| Crystal | Symmetry | Functional | Result |
|---|---|---|---|
| In3Ga2P2Sb3 | R3m, No. 160 | MACE-MPA-0+D3(BJ) (machine-learned potential) | cell volume V (hexagonal axes) 858.4 Å³; number of atoms in the cell 30; volume per atom 28.61 Å³ |
| MgFeAs | Pnma, No. 62 | PBE | unit cell volume 369.4 Å³; number of atoms in the cell 24 |
| perovskite CaRhO3 | - | r²SCAN | unit cell volume (Z = 4) 225.2 Å³ |
| LaCo2AlO5 | Cmcm, No. 63 | r2SCAN+U | cell volume V (Z = 4) 393.5 Å³ |
| Sc2Ni2GeSi | P-6m2, No. 187 | PBEsol+U | unit cell volume 88.94 Å³; number of atoms in the cell 6 |
| Mg2HgBeTe4 | P3m1, No. 156 | PBEsol | unit-cell volume (Z = 1) 246.8 Å³ |
| pyrite iridium oxide | - | PBEsol | conventional cell volume (Z = 4) 115.0 Å³ |
| LaVO4 | P3121 | r²SCAN | unit cell volume 318.4 Å³; number of atoms in the cell 18 |